First-principles data

TiSi$_2$(001) [Fddd]/CdS(0001)A [P6$_3$mc] contact by r²SCAN+rVV10 with HSE06 band edges (remark: this method failed a lab check: a barrier's change between two metals on one substrate) → electron barrier 0.252 eV, hole barrier 1.94 eV